We ran r2SCAN on NbMoCo3Al3 [Pmm2] and found that its formation energy is -0.2 eV/atom. We ran r²SCAN+rVV10 on Cs2AmBr6 [P-3m1] and found that its formation energy is -1.8 eV/atom.